indium gallium zinc oxide (R3m, no. 160), external pressure of 10 GPa by DD-r²SCANH -> calculated Eg 4.35 eV; vs experiment: InGaZnO4 (R-3m) at ambient pressure: band gap = 3.5 eV (single crystal)
Ba3Hf2Se7 (I4/mmm) by r²SCAN+rVV10 -> calculated Eg 0.63 eV